Q: What does r²SCAN give for Zr2TiNi4Sb4 [Pm]?
A: The NN Ni–Sb separation is 2.48 Å, the NN Zr–Ni separation is 2.71 Å and the NN Ti–Sb separation is 2.74 Å.